Calculated properties

* Hg₂Pb₃SSe₄ [R3m]: DFT-PBEsol unit cell volume (hexagonal axes) 989.5 Å³, number of atoms in the cell 30, volume per atom 32.98 Å³
* BiInTe [Pbam]: r2SCAN+rVV10 unit cell volume 836.4 Å³, number of atoms in the cell 24, volume per atom 34.85 Å³
* AcInN₂ [Pna2₁]: DFT-HSE06 unit cell volume (Z = 4) 310.6 Å³, volume per atom 19.41 Å³
* wurtzite AlAs [P63mc]: DFT-PBE unit cell volume 94.16 Å³, number of formula units Z 2
* Ag₂N₂C₂SO [Pm]: rev-vdW-DF2 unit cell volume (Z = 1) 137.7 Å³
* K4AuI2Cl [P-1]: DFT-HSE06 unit cell volume 656.8 Å³, number of atoms in the cell 16, volume per atom 41.05 Å³
* Co3Cu [P-6m2]: PET-OMat-S (machine-learned potential) unit cell volume (4 atoms) 44.29 Å³, volume per atom 11.07 Å³
* face-centered cubic Rh: r2SCAN+D4 unit cell volume (4 atoms) 54.36 Å³
* C₂₈H₂₆O₄N₈S₁₄ [P-1]: HSE06+D3 unit cell volume (Z = 1) 1009 Å³, volume per atom 12.61 Å³
* CaGe2 [P63mc]: DFT-r2SCAN unit cell volume (Z = 2) 140.8 Å³
* CdCN2 [C2/m]: MS0 unit cell volume 107.7 Å³, number of atoms in the cell 8, volume per atom 13.46 Å³
* SnSiO4 [Pmmm]: SG4 unit cell volume 121.5 Å³, number of formula units Z 2
* HfTaS2Se2 [P-3m1]: rVV10 unit cell volume (Z = 1) 136.3 Å³
* Au₂AgGa [I4/mmm]: HSE03+SOC unit cell volume 136.9 Å³, number of atoms in the cell 8
* ordered Sc₀.₂₅Ga₀.₅Al₀.₂₅N [Pm]: DFT-PBE unit cell volume 194.8 Å³, number of atoms in the cell 16
* In₂HfN₂ [R-3m]: rVV10 unit cell volume (hexagonal axes, 15 atoms) 273.0 Å³
* Cd₂InBi [P4/mmm]: DFT (LDA) unit cell volume 96.79 Å³, number of atoms in the cell 4
* NiIr₇ [Fm-3m]: BEEF-vdW unit cell volume 458.6 Å³, number of formula units Z 4, volume per atom 14.33 Å³
* ordered SrZn₁.₅Cd₂.₅ [P-4m2]: PET-MAD-S 1.6 (machine-learned potential) unit cell volume 240.7 Å³, number of atoms in the cell 10
* MgCrF5 [C2/c]: DFT-HSE06 unit cell volume (Z = 4) 337.6 Å³
* FeO2 [I-42d]: DFT-r2SCAN unit cell volume (Z = 4) 178.0 Å³, volume per atom 14.83 Å³
* Zn3CdSe2S2 [Pm]: PET-OMat-S (machine-learned potential) unit cell volume (8 atoms) 186.6 Å³
* BaSeP2O8 [C2/m]: DFT-HSE06 unit cell volume (Z = 2) 335.9 Å³
* SnGe [F-43m]: DFT-PBE unit cell volume 240.0 Å³, number of atoms in the cell 8
* LiGaSe2 [P-4m2]: DFT-HSE06 unit cell volume 92.44 Å³, number of atoms in the cell 4
* Ti₂Si [I4/mcm]: DFT-r2SCAN unit cell volume (Z = 4) 185.1 Å³
* wurtzite CdSe: CHGNet 0.3.0 (machine-learned potential) unit cell volume 119.8 Å³, number of formula units Z 2
* SrAg₃AuSb₂ [R3m]: DFT (LDA) unit cell volume (hexagonal axes) 452.0 Å³, number of formula units Z 3
* rocksalt CdO: rVV10 unit cell volume (8 atoms) 109.3 Å³
* CoCu [C2/m]: DFT-PBE unit cell volume 183.3 Å³, number of atoms in the cell 16
* Hf₃LiAl₂ [P4/mmm]: DFT-r2SCAN unit cell volume (6 atoms) 113.9 Å³
* La2PtZnN [P4/mmm]: optB86b-vdW unit cell volume (Z = 1) 102.6 Å³